Simulation summary

With r2SCAN, we obtain for the (101) face of ordered Sn₀.₂₅Ge₀.₇₅B₃ (space group Ima2) (remark: may be polar) a surface formation energy of 2.14 J m-2.
Calculations on the (111) face of La₆In₂N (space group Fm3̄m) (5.8 Å thick) with r2SCAN+SOC yield a surface formation energy of 0.77 J m-2.
With LDA, we obtain for the (100) face of YAu₃Ga₂ (space group C2/m) (15.2 Å thick) (remark: doubtful: it includes the strain energy of another functional's geometry) a surface formation energy of 1.45 J m-2.
Calculations on the (210) face of Ag₃TaSe₄ (space group P4̄3m) with r2SCAN+rVV10 yield a surface formation energy of 0.53 J m-2.
Calculations on the (0001) face of Mg₄Nb₂WO₁₂ (space group R3̄) with r2SCAN yield a surface formation energy of 1.08 J m-2.
With r2SCAN, we obtain for the (110) face of B2 ErAu (terminated by ErAu over ErAu) a surface formation energy of 1.13 J m-2.
Calculations on the (210) face of B1 NaCl (terminated by NaCl over NaCl) with r2SCAN yield a surface formation energy of 0.32 J m-2. As measured, NaCl (Fm-3m) has a surface energy of 0.3 J/m² (single crystal).
Calculations on the (101̄1) face of Sr₂Zn₂Sb₂O (space group P6₃/mmc) (terminated by a half layer of SrZn₂ over O) with r2SCAN yield a surface formation energy of 0.78 J m-2.
Calculations on the (110) face of Ge₂SiO₆ (space group C2/c) (terminated by O over Ge) with r2SCAN yield a surface formation energy of 0.73 J m-2.
With HSE06, we obtain for the (110) face of Fe₃Pt₂Ni (space group P4/mmm) (11.2 Å thick) (remark: doubtful: it includes the strain energy of another functional's geometry) a surface formation energy of 1.94 J m-2.
With PET-OMat-S (machine-learned potential), we obtain for the (100) face of YNi₂Al₂ (space group I4/mmm) (5.9 Å thick) a surface formation energy of 1.46 J m-2.
With EAM (force field), we obtain for the (001) face of Pd₃Cu₂ (space group P4/mmm) (9.0 Å thick) a surface formation energy of 1.75 J m-2.